Q: What does PBE0 give for cubic Ag4Br3I (Pm-3m)?
A: The volume of the unit cell is 206.8 Å³, the number of atoms in the cell is 8 and the volume per atom is 25.85 Å³.

Q: What does r²SCAN+rVV10 give for triclinic HgAl2Te3S (P1)?
A: The volume of the unit cell (Z = 1) is 208.7 Å³.

Task: estimate the r2SCAN result for triclinic cesium mercury cadmium telluride (Cs2HgCd3Te5) (P-1).
Answer: volume of the unit cell 895.8 Å³ and number of formula units Z 2

Task: estimate the PBEsol result for InGaAl4N6 (Cm).
Answer: volume of the unit cell 272.8 Å³, number of atoms in the cell 24 and volume per atom 11.37 Å³

Q: What does r2SCAN give for monoclinic LiSr2InB4O10 (P2_1/c)?
A: The volume of the unit cell (72 atoms) is 816.5 Å³.

Q: What does LDA give for Te2O2SeS (Pm)?
A: The volume of the unit cell (Z = 1) is 105.6 Å³ and the volume per atom is 17.60 Å³.

Q: What does PET-MAD-S 1.6 (machine-learned potential) give for VTaC2 (R-3m)?
A: The volume of the unit cell (hexagonal axes, 12 atoms) is 120.5 Å³.

Q: What does r2SCAN give for tetragonal intermetallic Cu2Ag7 (I4/mmm)?
A: The volume of the unit cell (18 atoms) is 287.8 Å³ and the volume per atom is 15.99 Å³.

Q: What does r2SCAN give for KNa2Sc2TiSe6 (P31m)?
A: The volume of the unit cell is 843.1 Å³ and the number of atoms in the cell is 36.

Task: estimate the r2SCAN result for tetragonal intermetallic WAg2Ni (P4/mmm).
Answer: volume of the unit cell 61.20 Å³ and number of atoms in the cell 4

Task: estimate the PBEsol result for rhombohedral potassium hexafluoroaluminate (R-3).
Answer: volume of the unit cell (hexagonal axes) 465.4 Å³ and number of atoms in the cell 30

Task: estimate the PBE result for trigonal Sn3GeO8 (P3m1).
Answer: volume of the unit cell (12 atoms) 327.1 Å³

Task: estimate the LDA result for monoclinic cobalt nickel silicide (CoNiSi2) (P2_1).
Answer: volume of the unit cell (Z = 2) 83.99 Å³ and volume per atom 10.50 Å³

Q: What does r2SCAN give for rhombohedral Mg2Ti3C2O3 (R-3m)?
A: The volume of the unit cell (hexagonal axes, Z = 3) is 294.6 Å³.

Task: estimate the r2SCAN result for PaMoO5 (C2/c).
Answer: volume of the unit cell 387.5 Å³ and number of atoms in the cell 28

Task: estimate the r2SCAN result for U2Os2Zn (Immm).
Answer: volume of the unit cell 188.4 Å³ and number of atoms in the cell 10

Q: What does r²SCAN+rVV10 give for chalcopyrite MgSnSb2?
A: The volume of the unit cell (Z = 4) is 549.0 Å³ and the volume per atom is 34.31 Å³.

Q: What does LDA give for rhombohedral calcium lead telluride (CaPbTe2) (R-3m)?
A: The volume of the unit cell (hexagonal axes, 12 atoms) is 377.2 Å³ and the volume per atom is 31.43 Å³.

Task: estimate the r2SCAN result for tetragonal Ca3PIBr2 (P4/mmm).
Answer: volume of the unit cell 213.6 Å³ and number of atoms in the cell 7

Task: estimate the PBEsol result for trigonal barium gallium hydride (BaGa2H2) (P-3m1).
Answer: volume of the unit cell (5 atoms) 83.14 Å³

Q: What does PBEsol give for 2H-gallium(III) arsenide?
A: The volume of the unit cell is 90.64 Å³, the number of atoms in the cell is 4 and the volume per atom is 22.66 Å³.

Q: What does PET-OMAD-S+D3(BJ) (machine-learned potential) give for tetragonal NaCa2SbO (P4/mmm)?
A: The volume of the unit cell is 98.54 Å³ and the number of formula units Z is 1.

Task: estimate the PBEsol result for orthorhombic Li2SnS2Se (Cmc2_1).
Answer: volume of the unit cell (24 atoms) 550.5 Å³

Task: estimate the LDA result for orthorhombic K2SICl3Br2 (Fmm2).
Answer: volume of the unit cell (Z = 4) 971.0 Å³ and volume per atom 26.97 Å³

Task: estimate the LDA result for orthorhombic InTeS (Cmcm).
Answer: volume of the unit cell 303.9 Å³, number of atoms in the cell 12 and volume per atom 25.33 Å³

Task: estimate the r2SCAN result for orthorhombic tungsten boride (W3B4) (Immm).
Answer: volume of the unit cell (14 atoms) 135.3 Å³ and volume per atom 9.666 Å³

Task: estimate the r2SCAN result for TiTaNi14 (P4/mmm).
Answer: volume of the unit cell (16 atoms) 178.4 Å³

Q: What does PBEsol give for orthorhombic intermetallic Y3Ag2AuMg3 (Amm2)?
A: The volume of the unit cell is 402.3 Å³ and the number of atoms in the cell is 18.

Q: What does PBEsol give for tetragonal indium gallium arsenide (In2Ga3As5) (I-4m2)?
A: The volume of the unit cell is 496.0 Å³ and the number of formula units Z is 2.

Q: What does PBE+D3(BJ) give for rhombohedral In2B3N4P (R3m)?
A: The volume of the unit cell (hexagonal axes, Z = 3) is 304.9 Å³ and the volume per atom is 10.16 Å³.

Q: What does r2SCAN give for tetragonal yttrium iron oxide (Y2Fe2O5) (P4_2/m) (remark: doubtful)?
A: The volume of the unit cell (18 atoms) is 220.8 Å³ and the volume per atom is 12.27 Å³.

Task: estimate the r2SCAN result for rhombohedral intermetallic NbCo (R-3m).
Answer: volume of the unit cell (hexagonal axes, 6 atoms) 89.08 Å³